DFT results

Crystal  Symmetry  Method  Eu spin magnetic moment ms [μ_B]
europium titanium oxide  Pm-3m  HSE06+D3  6.81